Computed values

CoB (space group Pnma, No. 62) was studied in DFT (r2SCAN), where its cell volume equals 60.40 Å³, its number of formula units Z equals 4 and its volume per atom equals 7.550 Å³.

LiSr3SbO6 (space group R-3c, No. 167) was studied in DFT (r2SCAN), where its volume of the unit cell (hexagonal axes) equals 929.3 Å³, its number of formula units Z equals 6 and its volume per atom equals 14.08 Å³.